LAK run on tetragonal AgLa2Sb4Zn (No. 115) finished: unit cell volume = 225.6 Å³, number of formula units Z = 1
EAM (force field) run on TiAl3Cu12 (Fmm2) (remark: doubtful: it relaxed to a cell whose proportions differ from the given one's by over 8%) finished: unit cell volume = 853.8 Å³, number of atoms in the cell = 64, volume per atom = 13.34 Å³